{"formula": "Cd3V4(PO4)6", "sg": "P-1", "xc": "r2SCAN+U", "Cd 4d orbital occupancy per atom": 9.9, "Cd 4d-band center vs. VBM (occupied states) [eV]": -7.32, "V 3d orbital occupancy per atom": 3.1, "V 3d-band center vs. VBM (occupied states) [eV]": -2.19, "P 3p orbital occupancy per atom": 1.0, "P 3p-band center vs. VBM (occupied states) [eV]": -6.55}
{"formula": "Nb4ZnGaC2", "sg": "P-6m2", "xc": "r2SCAN meta-GGA", "Ga 4p orbital occupancy per atom": 2.1, "mean energy of the filled gallium 4p states measured from the Fermi level [eV]": -3.01, "C 2p orbital occupancy per atom": 3.1, "mean energy of the filled carbon 2p states measured from the Fermi level [eV]": -4.70}
{"formula": "tetragonal Cs4KF5", "sg": "I4/m, no. 87", "xc": "r2SCAN meta-GGA", "Cs 5p orbital occupancy per atom": 5.9, "Cs 5p-band center vs. VBM (occupied states) [eV]": -5.39, "K 3p orbital occupancy per atom": 6.0, "K 3p-band center vs. VBM (occupied states) [eV]": -10.43, "F 2p orbital occupancy per atom": 5.8, "F 2p-band center vs. VBM (occupied states) [eV]": -0.51}
{"formula": "monoclinic KRh(SO4)2", "sg": "C2/m, no. 12", "xc": "r2SCAN meta-GGA", "O 2p orbital occupancy per atom": 4.9, "O 2p-band center vs. VBM (occupied states) [eV]": -4.28}
{"formula": "tetragonal BaAgSeF", "sg": "P4/nmm, no. 129", "xc": "r2SCAN meta-GGA", "F 2p orbital occupancy per atom": 5.7, "F 2p-band center vs. VBM (occupied states) [eV]": -4.95}
{"formula": "MnPdCu2", "sg": "P4/mmm", "xc": "r2SCAN meta-GGA", "Mn 3d orbital occupancy per atom": 5.5, "mean energy of the filled manganese 3d states measured from the Fermi level [eV]": -3.54, "Pd 4d orbital occupancy per atom": 9.4, "mean energy of the filled palladium 4d states measured from the Fermi level [eV]": -3.65, "Cu 3d orbital occupancy per atom": 9.8, "mean energy of the filled copper 3d states measured from the Fermi level [eV]": -3.14}
{"formula": "monoclinic Tl2LaAcSe4", "sg": "P2/m, no. 10", "xc": "r2SCAN+rVV10", "Ac 6d orbital occupancy per atom": 1.8, "Ac 5f orbital occupancy per atom": 0.5, "Ac 5f-band center vs. VBM (occupied states) [eV]": -2.74, "Se 4p orbital occupancy per atom": 4.6, "Se 4p-band center vs. VBM (occupied states) [eV]": -2.00}
{"formula": "tetragonal ScZr2P2", "sg": "P4/mbm, no. 127", "xc": "r2SCAN meta-GGA", "Sc 3d orbital occupancy per atom": 1.9, "mean energy of the filled scandium 3d states measured from the Fermi level [eV]": -1.70, "Zr 4d orbital occupancy per atom": 3.2, "mean energy of the filled zirconium 4d states measured from the Fermi level [eV]": -2.41, "P 3p orbital occupancy per atom": 3.8, "mean energy of the filled phosphorus 3p states measured from the Fermi level [eV]": -3.93}
{"formula": "YbAlB4", "sg": "Pbam", "xc": "r2SCAN meta-GGA", "B 2p orbital occupancy per atom": 2.5, "mean energy of the filled boron 2p states measured from the Fermi level [eV]": -4.46}
{"formula": "Ni3In2Se2 shandite", "xc": "r2SCAN meta-GGA", "Ni 3d orbital occupancy per atom": 8.9, "mean energy of the filled nickel 3d states measured from the Fermi level [eV]": -2.01, "In 5s orbital occupancy per atom": 1.4, "mean energy of the filled indium 5s states measured from the Fermi level [eV]": -5.51, "In 5p orbital occupancy per atom": 1.9, "Se 4p orbital occupancy per atom": 4.4}
{"formula": "orthorhombic MnIr4Al3", "sg": "Pmmm, no. 47", "xc": "r2SCAN meta-GGA", "Mn 3d orbital occupancy per atom": 5.5, "mean energy of the filled manganese 3d states measured from the Fermi level [eV]": -3.03, "Ir 5d orbital occupancy per atom": 8.2, "mean energy of the filled iridium 5d states measured from the Fermi level [eV]": -3.61, "Al 3p orbital occupancy per atom": 2.2, "mean energy of the filled aluminum 3p states measured from the Fermi level [eV]": -5.12}
{"formula": "V2PdPt3", "sg": "Cmmm", "xc": "r2SCAN meta-GGA", "V 3d orbital occupancy per atom": 3.8, "mean energy of the filled vanadium 3d states measured from the Fermi level [eV]": -2.14, "Pd 4d orbital occupancy per atom": 9.2, "mean energy of the filled palladium 4d states measured from the Fermi level [eV]": -3.53, "Pt 5d orbital occupancy per atom": 8.9, "mean energy of the filled platinum 5d states measured from the Fermi level [eV]": -4.02}
{"formula": "monoclinic KCm2F8", "sg": "C2/m, no. 12", "xc": "r2SCAN meta-GGA", "K 3p orbital occupancy per atom": 6.0, "mean energy of the filled potassium 3p states measured from the Fermi level [eV]": -10.47, "Cm 6d electron count per atom (filled states)": 1.0, "centre of gravity of the filled curium 6d states with respect to the Fermi energy [eV]": -3.73, "Cm 5f electron count per atom (filled states)": 6.8, "centre of gravity of the filled curium 5f states with respect to the Fermi energy [eV]": -1.13}
{"formula": "tetragonal Ca2Pt4AuGa3", "sg": "P-4m2, no. 115", "xc": "r2SCAN meta-GGA", "Ga 4p orbital occupancy per atom": 2.3, "mean energy of the filled gallium 4p states measured from the Fermi level [eV]": -3.62}
{"formula": "orthorhombic LaPtIn", "sg": "Pnma, no. 62", "xc": "r2SCAN meta-GGA", "La 5d orbital occupancy per atom": 2.1, "mean energy of the filled lanthanum 5d states measured from the Fermi level [eV]": -2.67, "La 4f orbital occupancy per atom": 0.2, "mean energy of the filled lanthanum 4f states measured from the Fermi level [eV]": -2.08, "Pt 5d orbital occupancy per atom": 8.9, "mean energy of the filled platinum 5d states measured from the Fermi level [eV]": -3.46}
{"formula": "Rb8At3Br4", "sg": "C2/m", "xc": "r2SCAN+rVV10", "Rb 4p orbital occupancy per atom": 6.0, "mean energy of the filled rubidium 4p states measured from the Fermi level [eV]": -13.26, "At 6p orbital occupancy per atom": 5.7, "mean energy of the filled astatine 6p states measured from the Fermi level [eV]": -4.10, "Br 4p orbital occupancy per atom": 5.8, "mean energy of the filled bromine 4p states measured from the Fermi level [eV]": -4.67}
{"formula": "triclinic C24H30Dy2O18P6", "sg": "P-1, no. 2", "xc": "r2SCAN+rVV10", "P 3p orbital occupancy per atom": 1.3, "P 3p-band center vs. VBM (occupied states) [eV]": -6.02, "O 2p orbital occupancy per atom": 5.0, "O 2p-band center vs. VBM (occupied states) [eV]": -3.81}
{"formula": "monoclinic Sr3Th2ZrAs6", "sg": "C2/m, no. 12", "xc": "r2SCAN+rVV10", "As 4p orbital occupancy per atom": 4.2, "As 4p-band center vs. VBM (occupied states) [eV]": -1.78}
{"formula": "YPt2Cu3", "sg": "P6/mmm", "xc": "r2SCAN meta-GGA", "Y 4d orbital occupancy per atom": 2.0, "mean energy of the filled yttrium 4d states measured from the Fermi level [eV]": -3.21, "Pt 5d orbital occupancy per atom": 9.2, "mean energy of the filled platinum 5d states measured from the Fermi level [eV]": -3.35, "Cu 3d orbital occupancy per atom": 9.7, "mean energy of the filled copper 3d states measured from the Fermi level [eV]": -2.91}
{"formula": "tetragonal PtCu6Zn", "sg": "P4/mmm, no. 123", "xc": "r2SCAN meta-GGA", "Pt 5d orbital occupancy per atom": 9.3, "mean energy of the filled platinum 5d states measured from the Fermi level [eV]": -3.52, "Cu 3d orbital occupancy per atom": 9.8, "mean energy of the filled copper 3d states measured from the Fermi level [eV]": -2.99, "Zn 3d orbital occupancy per atom": 10, "mean energy of the filled zinc 3d states measured from the Fermi level [eV]": -7.75}
{"formula": "monoclinic CaNi2O4", "sg": "P2/c, no. 13", "xc": "r2SCAN+U", "Ni 3d orbital occupancy per atom": 8.1, "Ni 3d-band center vs. VBM (occupied states) [eV]": -3.56, "O 2p orbital occupancy per atom": 5.1, "O 2p-band center vs. VBM (occupied states) [eV]": -3.26}
{"formula": "Th3P4-type U3As4", "sg": "I-43d, no. 220", "xc": "r2SCAN meta-GGA", "U 6d orbital occupancy per atom": 2.6, "U 5f orbital occupancy per atom": 2.9, "mean energy of the filled uranium 5f states measured from the Fermi level [eV]": -0.69, "As 4s orbital occupancy per atom": 1.4, "mean energy of the filled arsenic 4s states measured from the Fermi level [eV]": -10.43, "As 4p orbital occupancy per atom": 3.4}
{"formula": "tetragonal Pd4Ag4Au5", "sg": "I4/m, no. 87", "xc": "r2SCAN meta-GGA", "Pd 4d orbital occupancy per atom": 9.4, "mean energy of the filled palladium 4d states measured from the Fermi level [eV]": -2.07, "Ag 4d orbital occupancy per atom": 9.9, "mean energy of the filled silver 4d states measured from the Fermi level [eV]": -4.38, "Au 5d orbital occupancy per atom": 9.8, "mean energy of the filled gold 5d states measured from the Fermi level [eV]": -4.14}
{"formula": "tetragonal MnPt5Ga", "sg": "P4/mmm, no. 123", "xc": "r2SCAN meta-GGA", "Ga 4p orbital occupancy per atom": 2.3, "mean energy of the filled gallium 4p states measured from the Fermi level [eV]": -3.85}
{"formula": "tetragonal Ca2Ni3ZnP4", "sg": "P-4m2, no. 115", "xc": "r2SCAN meta-GGA", "Ni 3d orbital occupancy per atom": 8.9, "mean energy of the filled nickel 3d states measured from the Fermi level [eV]": -2.40, "Zn 3d orbital occupancy per atom": 10, "mean energy of the filled zinc 3d states measured from the Fermi level [eV]": -8.05, "P 3p orbital occupancy per atom": 4.2, "mean energy of the filled phosphorus 3p states measured from the Fermi level [eV]": -4.29}
{"formula": "orthorhombic AcNpO5", "sg": "Immm, no. 71", "xc": "r2SCAN meta-GGA", "Np 5f orbital occupancy per atom": 3.5, "Np 5f-band center vs. VBM (occupied states) [eV]": -2.16, "O 2p orbital occupancy per atom": 4.5, "O 2p-band center vs. VBM (occupied states) [eV]": -2.16}
{"formula": "HfZrBiP", "sg": "P-6m2", "xc": "r2SCAN meta-GGA", "Bi 6p orbital occupancy per atom": 3.6, "mean energy of the filled bismuth 6p states measured from the Fermi level [eV]": -2.79, "P 3p orbital occupancy per atom": 3.7, "mean energy of the filled phosphorus 3p states measured from the Fermi level [eV]": -4.28}
{"formula": "V2CrRu3", "sg": "Cmmm", "xc": "r2SCAN meta-GGA", "V 3d orbital occupancy per atom": 3.8, "mean energy of the filled vanadium 3d states measured from the Fermi level [eV]": -2.82, "Cr 3d orbital occupancy per atom": 4.9, "mean energy of the filled chromium 3d states measured from the Fermi level [eV]": -2.25, "Ru 4d orbital occupancy per atom": 7.3, "mean energy of the filled ruthenium 4d states measured from the Fermi level [eV]": -3.37}
{"formula": "tetragonal Ti2Ni2GaBi", "sg": "I-42d, no. 122", "xc": "r2SCAN meta-GGA", "Ti 3d orbital occupancy per atom": 2.9, "Ti 3d-band center vs. VBM (occupied states) [eV]": -1.60, "Ni 3d orbital occupancy per atom": 8.8, "Ni 3d-band center vs. VBM (occupied states) [eV]": -2.24, "Ga 4s orbital occupancy per atom": 1.3, "Ga 4s-band center vs. VBM (occupied states) [eV]": -6.48}
{"formula": "hexagonal Y2CuAuO4", "sg": "P-6m2, no. 187", "xc": "r2SCAN meta-GGA", "Y 4d orbital occupancy per atom": 1.2, "Y 4d-band center vs. VBM (occupied states) [eV]": -3.80, "Cu 3d orbital occupancy per atom": 9.6, "Cu 3d-band center vs. VBM (occupied states) [eV]": -0.99, "Au 5d orbital occupancy per atom": 9.5, "Au 5d-band center vs. VBM (occupied states) [eV]": -2.50}
{"formula": "tetragonal ScRhPtGa", "sg": "I-4m2, no. 119", "xc": "r2SCAN meta-GGA", "Ga 4s orbital occupancy per atom": 1.2, "mean energy of the filled gallium 4s states measured from the Fermi level [eV]": -7.30, "Ga 4p orbital occupancy per atom": 2.3, "mean energy of the filled gallium 4p states measured from the Fermi level [eV]": -3.82}
{"formula": "cubic CrIrAl2", "sg": "Fm-3m, no. 225", "xc": "r2SCAN meta-GGA", "Cr 3d orbital occupancy per atom": 5.2, "mean energy of the filled chromium 3d states measured from the Fermi level [eV]": -2.99, "Ir 5d orbital occupancy per atom": 8.2, "mean energy of the filled iridium 5d states measured from the Fermi level [eV]": -3.99, "Al 3p orbital occupancy per atom": 2.2, "mean energy of the filled aluminum 3p states measured from the Fermi level [eV]": -4.90}